| formula | space group | system | theory | result |
|---|---|---|---|---|
| KGe3As3 | Pnma | at 300 K | r²SCAN+rVV10 | frequency below which heat is carried in 100 nm grains (50%) 55 cm-1; frequency below which heat is carried in 100 nm grains (90%) 119 cm-1 |
| KYBeF₆ | P2₁/m, #11 | at 300 K | r2SCAN | frequency below which heat is carried in 100 nm grains (90%) 354 cm-1 |
| AgCrSnSe₂S₂ | Imm2, #44 | at 600 K | r2SCAN | frequency below which heat is carried in 100 nm grains (50%) 37 cm-1; frequency below which heat is carried in 100 nm grains (90%) 102 cm-1 |
| CaNiF₆ | R3̄, #148 | at 300 K | r²SCAN+U | frequency below which heat is carried in 100 nm grains (50%) 46 cm-1; frequency below which heat is carried in 100 nm grains (90%) 243 cm-1 |
| Na₃Ca₂BiO₆ | Fddd, #70 | at 600 K | r2SCAN | frequency below which heat is carried in 100 nm grains (50%) 66 cm-1; frequency below which heat is carried in 100 nm grains (90%) 222 cm-1 |
| GeAsS | Pnna, #52 | at 300 K | r²SCAN+rVV10 | frequency below which heat is carried in 100 nm grains (50%) 49 cm-1; frequency below which heat is carried in 100 nm grains (90%) 127 cm-1 |
| MoBr₃ | P6₃/mcm, #193 | at 300 K | r²SCAN+U+rVV10 | frequency below which heat is carried in 100 nm grains (50%) 55 cm-1; frequency below which heat is carried in 100 nm grains (90%) 218 cm-1 |
| Cd2Ge2AsP3 | C2 | at 300 K | r2SCAN | frequency below which heat is carried in 100 nm grains (50%) 53 cm-1; frequency below which heat is carried in 100 nm grains (90%) 134 cm-1 |
| Sr₂Ca(BO₃)₂ | C2/m, #12 | at 300 K | r2SCAN | frequency below which heat is carried in 100 nm grains (50%) 78 cm-1; frequency below which heat is carried in 100 nm grains (90%) 284 cm-1 |
| Ba₂MnNbO₆ | C2/c, #15 | at 600 K | r²SCAN+U | frequency below which heat is carried in 100 nm grains (50%) 69 cm-1; frequency below which heat is carried in 100 nm grains (90%) 260 cm-1 |
| Sr₂Ca₂SbAsO | I4mm, #107 | at 300 K | r²SCAN+rVV10 | frequency below which heat is carried in 100 nm grains (50%) 75 cm-1; frequency below which heat is carried in 100 nm grains (90%) 242 cm-1 |
| Ba2AlTaO6 | R-3m | at 300 K | r2SCAN | frequency below which heat is carried in 100 nm grains (50%) 69 cm-1; frequency below which heat is carried in 100 nm grains (90%) 298 cm-1 |